Computed values

* beta-Ni2P2O7, (110)-oriented surface: r2SCAN+U surface energy 0.61 J/m²
* FeCr3TiTe6 (R3), (2-1-16) surface: DFT (r2SCAN) surface energy 0.44 J/m²
* NaLi3Hg2O4 (Pm), (010)-oriented surface: DFT (r2SCAN) surface energy 0.45 J/m²
* ZrTiInN (P-3m1), (0001)-oriented surface: DFT (r2SCAN) surface energy 1.92 J/m²
* Mg2Rh3In (P4/mmm), (110)-oriented surface, 8.9 Å thick film: r2SCAN+SOC surface energy 1.63 J/m²
* BaCaF4 (Cmc21), (021)-oriented surface: r2SCAN+rVV10 surface energy 0.57 J/m²
* Y3GaS2 (Immm), (103)-oriented surface: DFT (r2SCAN) surface energy 0.84 J/m²
* Cs3AsSe4 (Pnma), (011)-oriented surface, top layer Se, then Cs: r2SCAN+rVV10 surface energy 0.26 J/m²
* PdPtSi (P-62m), (20-21)-oriented surface: DFT (r2SCAN) surface energy 1.61 J/m²
* MnCo5Ga2 (I4/mmm), (100)-oriented surface: DFT (r2SCAN) surface energy 1.89 J/m²
* Cu2CdGeSe2S2 (C2), (100) surface: DFT (r2SCAN) surface energy 0.34 J/m²
* YSc4Pd5 (P4/mmm), (110)-oriented surface, 9.4 Å thick film: BEEF-vdW (remark: doubtful: it includes the strain energy of another functional's geometry) surface energy 1.14 J/m²